{"formula": "SrMoFeP2", "sg": "I-4m2, tetragonal", "xc": "GGA-PBEsol", "ΔHf [eV per atom]": -0.7}